HSE06+D3 run on ZrTeSe4 [#10], ultrathin sheet, 1 layer finished: calculated bandgap energy = 1.45 eV
MACE-MPA-0 (machine-learned potential) run on CaIn2GeO6 [R-3] finished: mean atomic volume = 13.9 Å³ per atom
r²SCAN+U run on NaV(AsO4)(CO3) [#4] finished: V_zz(Na) = 1.32 ×10²¹ V/m², asymmetry parameter η of the Na EFG tensor = 0.92, absolute value of the nuclear quadrupole coupling constant of sodium = 3.32 MHz, highest pure quadrupole resonance frequency of sodium = 1.88 MHz, V_zz(V) = 6.94 ×10²¹ V/m², asymmetry parameter η of the V EFG tensor = 0.28
r2SCAN run on Sr6YSc(BO3)6 [#148] finished: compression modulus = 78 GPa